Calculated properties

Within optB88-vdW, cubic Cl₆Cs₂LiLu in Fm3̄m is found to have a cell volume of 1113 Å³ and a number of formula units Z of 4.

B1 BaO was studied in r2SCAN, where its cell volume (Z = 4) equals 170.4 Å³.

Within HSE06, hexagonal Au₃BaPt₂ in P6/mmm is found to have a cell volume (Z = 1) of 126.1 Å³ and a volume per atom of 21.01 Å³.

Within HSE06, orthorhombic Ba₂Cd₃Ge₄Mg in C222 is found to have a cell volume (20 atoms) of 500.4 Å³.

Sr3Fe2O5Br2 in I4/mmm was studied in r²SCAN+rVV10 (remark: not the ground state), where its cell volume (24 atoms) equals 396.4 Å³.

cubic FeZn in Pm3̄m was studied in optB88-vdW, where its cell volume equals 24.55 Å³, its number of atoms in the cell equals 2 and its volume per atom equals 12.28 Å³.

Si4OCl4 in P2/m was studied in r²SCAN+D4, where its cell volume (9 atoms) equals 225.6 Å³.

Within r²SCAN+rVV10, Rb2CuVS4 in Fddd is found to have a cell volume of 1653 Å³ and a number of formula units Z of 8.

Within r2SCAN, tetragonal AsCsN₂Zn₄ in P4/mmm is found to have a cell volume of 140.2 Å³ and a number of formula units Z of 1.

tetragonal PdPt₂ in I4/mmm was studied in HISS, where its cell volume equals 89.23 Å³ and its number of atoms in the cell equals 6.

Within r²SCAN+rVV10, LiBa2I5 in I4/mcm is found to have a cell volume of 1470 Å³, a number of atoms in the cell of 32 and a volume per atom of 45.95 Å³.

Within HSE12, CsNbO3 in R3m is found to have a cell volume (hexagonal axes, Z = 3) of 229.1 Å³.

Within vdW-DF3-opt1, monoclinic AsBrS in P2₁/m is found to have a cell volume of 148.8 Å³, a number of atoms in the cell of 6 and a volume per atom of 24.80 Å³.

MgY2F8 in C2/m was studied in SevenNet-l3i5+D3(BJ) (machine-learned potential), where its cell volume (22 atoms) equals 290.4 Å³.

tetragonal BaCuS₂ in P4/mmm was studied in HSE06, where its cell volume equals 96.90 Å³, its number of atoms in the cell equals 4 and its volume per atom equals 24.22 Å³.

Within r2SCAN, rhombohedral B₁₅K₇O₃₀SrY₂ in R32 is found to have a cell volume (hexagonal axes) of 2294 Å³, a number of atoms in the cell of 165 and a volume per atom of 13.90 Å³.